DFT results

r²SCAN+rVV10 run on tetragonal FeO (iron(II) oxide) in I-4m2, no. 119 finished: D_calc = 5.20 g/cm³, energy of cohesion = 5.11 eV/atom [expt.: FeO (Fm-3m): cohesive energy 4.84 eV per atom; FeO (cubic, Fm-3m): density 5700 kg/m³, or 5.7 g/cm³ (298 K)]